compound  symmetry  system  theory  remark  result  observed
GeSi4C5  P3m1  -  GFN1-xTB (tight binding)  -  polycrystalline shear wave velocity 6.051 km s⁻¹; θD from the mean sound velocity 884.3 K  -
PtGa8O8  Fm-3m  -  r2SCAN  -  NN Ga–O separation 1.86 Å; NN Pt–Ga separation 2.42 Å  -
BeZnSn2As4  I-4  Be monovacancy (V_Be)  r2SCAN with HSE06 band edges  -  (+1/0) donor level above the valence band 0.12 eV; donor ionization energy (+1/0) 1.03 eV; (0/-2) transition level above the valence band 0.32 eV; (0/-2) transition level below the conduction band 0.83 eV  -
LaMgCrSnO6  Pc  -  r2SCAN+U  -  hole effective mass at 23 degrees from the direction perpendicular to the bc plane 3.0 m_0; effective mass of holes in the b direction 3.0 m_0; hole eff. mass (3° from [10−1]) 4.0 m_0  -
melt-quenched amorphous 84.4HfO2-15.6Y2O3 (mol%)  -  -  r2SCAN+rVV10  a learned potential made the glass  ε∞ 4.20; zero-frequency dielectric constant 18.3  -
Y2MgZrO6  P21/c  -  r2SCAN  -  averaged Y self-IFC 221 N/m; averaged Mg self-IFC 167 N/m; averaged Zr self-IFC 398 N/m; averaged O self-IFC 181 N/m  -
ZrMnRh2  P4/mmm  (100) surface, ending in ZrRh over MnRh and, on the other side, ending in MnRh over ZrRh  r2SCAN  -  average surface formation energy 2.04 J/m^2; average isotropic surface stress (positive = tensile) 2.6 N/m  -
scheelite-type BaMoO4  I41/a  based on the r2SCAN crystal structure  HSE06  -  theoretical band-gap energy 5.6 eV  optical gap = 4.5 eV (scheelite, powder, ball-milled 5 h at 500 rpm, crystallite size 24 nm, UV-Vis absorption)
LaInF6  Fm-3m  -  r2SCAN  -  Fröhlich α (electrons) 5.67; αh 9.65; effective LO phonon energy ħω_LO 43 meV  -
Li8CeS6  R-3  -  r2SCAN  -  hole effective mass in the ab plane 3.0 m_0; mh* along c 3.5 m_0  -
ThCr2Si2-type BaRu2As2  I4/mmm  (101) surface, ending in half a plane of Ba over Ru  r2SCAN  -  mean in-plane tensile surface stress 0.9 N/m  -
AgCdGaTe3(010) surface  Cm  thickness t = 4.4 Å  rMS-RPBEl  -  E_vac − E_CBM 3.2 eV  -